{"formula": "AlN", "case": "(0001) biaxial strain, ε = +2.4%", "xc": "WC", "calculated bandgap [eV]": 3.69, "experiment": "unstrained AlN (2H wurtzite, P63mc): band gap 6.3 eV (direct)"}